## intermetallic IrCu₅ [C2/m]
r²SCAN results
single-crystal elastic constant C44: 44.7 GPa
single-crystal elastic constant C55: 91.6 GPa
single-crystal elastic constant C66: 103 GPa
single-crystal elastic constant C15: -30.5 GPa
single-crystal elastic constant C25: 11.5 GPa
single-crystal elastic constant C35: 15.0 GPa

## ScTaSi₂O₈ [I4̄m2]
r²SCAN results
single-crystal elastic constant C11: 440 GPa
single-crystal elastic constant C12: 78.1 GPa
single-crystal elastic constant C13: 158 GPa
single-crystal elastic constant C33: 510 GPa
single-crystal elastic constant C44: 116 GPa
single-crystal elastic constant C66: 60.4 GPa

## rock-salt dysprosium phosphide
r²SCAN results
single-crystal elastic constant C11: 219 GPa
single-crystal elastic constant C12: 29.2 GPa
single-crystal elastic constant C44: 52.3 GPa

## Sc4Pt3Sn [R-3m]
r²SCAN results
single-crystal elastic constant C11: 171 GPa
single-crystal elastic constant C12: 122 GPa
single-crystal elastic constant C13: 91.4 GPa
single-crystal elastic constant C33: 188 GPa
single-crystal elastic constant C44: 28.6 GPa
single-crystal elastic constant C14: 3.1 GPa

## intermetallic Sc₃PdPtIn₃ [P6̄]
r²SCAN results
single-crystal elastic constant C11: 161 GPa
single-crystal elastic constant C12: 74.9 GPa
single-crystal elastic constant C13: 68.8 GPa
single-crystal elastic constant C33: 123 GPa
single-crystal elastic constant C44: 52.5 GPa

## TaPd₆Sb (tantalum palladium antimonide) [P4/mmm]
r²SCAN results
single-crystal elastic constant C11: 253 GPa
single-crystal elastic constant C12: 153 GPa
single-crystal elastic constant C13: 143 GPa
single-crystal elastic constant C33: 231 GPa
single-crystal elastic constant C44: 49.2 GPa
single-crystal elastic constant C66: 97.5 GPa

## Zr₃RhPt₂ZnIn₂ [Amm2]
r²SCAN results
single-crystal elastic constant C44: 59.9 GPa
single-crystal elastic constant C55: 76.5 GPa
single-crystal elastic constant C66: 66.5 GPa

## intermetallic La₃Zn₂Sn₂ [Immm]
r²SCAN results
single-crystal elastic constant C11: 114 GPa
single-crystal elastic constant C12: 32.5 GPa
single-crystal elastic constant C13: 36.0 GPa
single-crystal elastic constant C22: 87.3 GPa
single-crystal elastic constant C23: 38.6 GPa
single-crystal elastic constant C33: 110 GPa